DFT results

Nb<sub>3</sub>Ru<sub>4</sub>Zn (I4/mmm)
functional: r2SCAN meta-GGA
absorptive part ε<sub>2</sub> of the interband dielectric function averaged from 800 to 2500 nm: 37